Calculated properties

Task: estimate the PBEsol result for NbMoN2 (No. 162).
Answer: heat of formation -0.9 eV atom⁻¹

Q: What does HSE12s give for a (110)-oriented film of GdPdBi (about 12 Å thick, with La for the outermost Gd)?
A: The magnetization M is 1.4 μB/atom.